HISS run on monoclinic Ti₄PbSiN₂ (space group P2/m) finished: conventional cell volume = 107.7 Å³, number of formula units Z = 1
r2SCAN+U run on SrLaMnNbO6 (space group Pc) finished: conventional cell volume (20 atoms) = 265.0 Å³
PBE run on AuCu3-type LuGa₃ finished: conventional cell volume = 75.11 Å³, number of atoms in the cell = 4, volume per atom = 18.78 Å³
PBE+U run on hexagonal EuPt₄Ga₄ (space group P6₃/mmc) finished: conventional cell volume (18 atoms) = 344.2 Å³
r2SCAN run on hexagonal KMo₄S₈ (space group P-6m2) finished: conventional cell volume (Z = 1) = 300.9 Å³, volume per atom = 23.15 Å³
r2SCAN+rVV10 run on trigonal Cs₂CaCdI₆ (space group P-3m1) finished: conventional cell volume = 428.9 Å³, number of formula units Z = 1
r2SCAN run on tetragonal Na₂Li₂PdH₄ (space group I4/mmm) finished: conventional cell volume = 207.9 Å³, number of atoms in the cell = 18
PBE run on hexagonal NbPtP (space group P-6m2) finished: conventional cell volume = 47.94 Å³, number of formula units Z = 1